Calculated properties

Compound  Space group  Method  Bulk modulus in the Reuss approximation at T = 300 K from the r2SCAN meta-GGA [GPa]
monoclinic Ca2Ni3O8  C2/m  r2SCAN, Reuss's bound at 300 K  140.4